S on the Bi site in Bi4Se3S3 (Pmc2_1, No. 26) (site 2b at 0.5 0.21 0.65) was studied in r2SCAN+rVV10 with HSE06 band edges (remark: further charges may be stable), where its (+/-) thermodynamic transition level above the valence band edge equals 0.95 eV and its (+/-) thermodynamic transition level below the conduction band edge equals 0.73 eV. Within r2SCAN+rVV10, a trigonal tellurium (10-10)/2H-AgAlO2 (10-10) junction is found to have an interfacial work of separation of 0.36 J m⁻², a shortest interatomic distance across the interface of 2.82 Å and an interfacial dipole energy of -0.23 eV.